Simulation summary

RhBa6O2 in #12 by r2SCAN+rVV10 → elastic constant (C46) 1.7 GPa
TaCuS3 in #62 by r2SCAN meta-GGA → elastic constant (C11) 68.7 GPa, elastic constant (C12) 32.8 GPa, elastic constant (C13) 33.4 GPa, elastic constant (C22) 154 GPa, elastic constant (C23) 21.9 GPa, elastic constant (C33) 67.1 GPa
Ba3SrMg2Si4O14 in Cm by r2SCAN meta-GGA → elastic constant (C46) -1.4 GPa
Fe3W in #225 by r2SCAN meta-GGA → elastic constant (C11) 325 GPa, elastic constant (C12) 163 GPa, elastic constant (C44) 117 GPa
WTaSeS3 in #6 by r2SCAN+rVV10 → elastic constant (C44) 13.2 GPa, elastic constant (C55) 13.4 GPa, elastic constant (C66) 78.9 GPa, elastic constant (C15) -3.9 GPa, elastic constant (C25) 3.1 GPa, elastic constant (C35) -0.2 GPa
Al6Ir5Co in #65 by r2SCAN meta-GGA → elastic constant (C11) 417 GPa, elastic constant (C12) 126 GPa, elastic constant (C13) 158 GPa, elastic constant (C22) 417 GPa, elastic constant (C23) 157 GPa, elastic constant (C33) 400 GPa
C12H12ClNO3 in #2 by r2SCAN+rVV10 → elastic constant (C24) 1.6 GPa, elastic constant (C25) -1.4 GPa, elastic constant (C26) -0.9 GPa, elastic constant (C34) -14.0 GPa, elastic constant (C35) 8.6 GPa, elastic constant (C36) -3.5 GPa
La4NiCo3O12 in P-1 by r2SCAN+U → elastic constant (C11) 243 GPa, elastic constant (C12) 120 GPa, elastic constant (C13) 97.9 GPa, elastic constant (C22) 287 GPa, elastic constant (C23) 140 GPa, elastic constant (C33) 262 GPa
Mg4ZnIn7 in P-3m1 by r2SCAN meta-GGA → elastic constant (C11) 58.4 GPa, elastic constant (C12) 36.2 GPa, elastic constant (C13) 43.5 GPa, elastic constant (C33) 71.3 GPa, elastic constant (C44) 21.4 GPa, elastic constant (C14) -1.3 GPa
PtRhLaP2 in #129 by r2SCAN meta-GGA → elastic constant (C11) 224 GPa, elastic constant (C12) 119 GPa, elastic constant (C13) 117 GPa, elastic constant (C33) 237 GPa, elastic constant (C44) 81.2 GPa, elastic constant (C66) 67.3 GPa
A15 iron by r2SCAN meta-GGA → elastic constant (C11) 348 GPa, elastic constant (C12) 76.1 GPa, elastic constant (C44) 45.6 GPa
half-Heusler titanium nickel tin in #216 by r2SCAN meta-GGA → elastic constant (C11) 247 GPa, elastic constant (C12) 82.7 GPa, elastic constant (C44) 73.1 GPa
GaAg5Sc6 in #65 by r2SCAN meta-GGA → elastic constant (C44) 53.1 GPa, elastic constant (C55) 53.8 GPa, elastic constant (C66) 23.3 GPa
GaIrRuTa in #119 by r2SCAN meta-GGA → elastic constant (C11) 366 GPa, elastic constant (C12) 219 GPa, elastic constant (C13) 207 GPa, elastic constant (C33) 401 GPa, elastic constant (C44) 118 GPa, elastic constant (C66) 176 GPa
CuNa2P2O7 in #15 by r2SCAN meta-GGA → elastic constant (C11) 93.5 GPa, elastic constant (C12) 31.8 GPa, elastic constant (C13) 28.5 GPa, elastic constant (C22) 71.8 GPa, elastic constant (C23) 32.6 GPa, elastic constant (C33) 102 GPa
Ga2Pd8Te in #12 by r2SCAN meta-GGA → elastic constant (C44) 53.2 GPa, elastic constant (C55) 27.2 GPa, elastic constant (C66) 52.8 GPa, elastic constant (C15) -13.3 GPa, elastic constant (C25) 2.2 GPa, elastic constant (C35) -0.6 GPa
copper nitrate in #2 by r2SCAN+rVV10 → elastic constant (C24) 1.8 GPa, elastic constant (C25) -3.4 GPa, elastic constant (C26) -0.1 GPa, elastic constant (C34) 3.9 GPa, elastic constant (C35) -1.3 GPa, elastic constant (C36) -1.0 GPa
Au5Ag2Pd4 in #2 by r2SCAN meta-GGA → elastic constant (C45) -11.9 GPa, elastic constant (C46) -6.3 GPa, elastic constant (C56) 3.2 GPa
FeSrTeO6 in #5 by r2SCAN+U → elastic constant (C44) 41.6 GPa, elastic constant (C55) 42.0 GPa, elastic constant (C66) 48.0 GPa, elastic constant (C15) 14.8 GPa, elastic constant (C25) -21.3 GPa, elastic constant (C35) -1.9 GPa
SnAu6Mn in #12 by r2SCAN meta-GGA → elastic constant (C46) 1.3 GPa
KAgO in I4/mmm by r2SCAN meta-GGA → elastic constant (C11) 59.2 GPa, elastic constant (C12) 29.8 GPa, elastic constant (C13) 16.1 GPa, elastic constant (C33) 60.0 GPa, elastic constant (C44) 8.6 GPa, elastic constant (C66) 20.2 GPa
Ag2PdO2 in C2/m by r2SCAN meta-GGA → elastic constant (C44) 20.0 GPa, elastic constant (C55) 28.1 GPa, elastic constant (C66) 6.4 GPa, elastic constant (C15) -33.9 GPa, elastic constant (C25) 4.4 GPa, elastic constant (C35) -7.7 GPa
CsGaUO10P2 in #2 by r2SCAN meta-GGA → elastic constant (C45) -2.9 GPa, elastic constant (C46) -5.9 GPa, elastic constant (C56) 0.5 GPa
ordered CaSe0.8S0.2 in #71 by r2SCAN+rVV10 → elastic constant (C11) 105 GPa, elastic constant (C12) 19.9 GPa, elastic constant (C13) 42.3 GPa, elastic constant (C22) 126 GPa, elastic constant (C23) 19.9 GPa, elastic constant (C33) 104 GPa